Computed values

Compound & Space group & Method & Remark & Result \\
\hline
elpasolite K$_2$NaCuF$_6$ & - & DFT-r2SCAN & not the ground state & conventional cell volume (Z = 4) 547.2 Å³ \\
Nd2PdO4 & I4/mmm & DFT-PBEsol & - & unit cell volume 185.9 Å³; number of atoms in the cell 14; volume per atom 13.28 Å³ \\